Computed values

With r2SCAN + spin-orbit coupling, we obtain for AlCr3C (Pm-3m) a spin magnetisation of 1.33 T.